DFT results

Q: What does r²SCAN give for 4H-ZnS (P63mc)?
A: The unit cell volume is 156.5 Å³, the number of formula units Z is 4 and the volume per atom is 19.56 Å³.